First-principles data

[r2SCAN + SOC] CuInZrSeS2 (space group Cmcm), electrons (remark: The undoped crystal's own electrons and holes change the coefficient by 10 μV/K or more up to 10¹⁸ per cm³ at 600 K and up to 10¹⁹ at 900 K, and the second set's often at heavier doping and lower temperature too. Those values hang on the gap, and on giving electrons and holes the same relaxation time. r2SCAN usually makes a gap too narrow): Seebeck coefficient (1e+18 cm⁻³ doping, 600 K) = -551 μV K⁻¹, Seebeck coefficient (1e+19 cm⁻³ doping, 600 K) = -489 μV K⁻¹, Seebeck coefficient (1e+20 cm⁻³ doping, 600 K) = -295 μV K⁻¹, Seebeck coefficient (1e+21 cm⁻³ doping, 600 K) = -113 μV K⁻¹
[PET-OMat-S+D3(BJ) (machine-learned potential)] GaAl5Sb6 (space group P3m1): V/N = 29.1 A^3/atom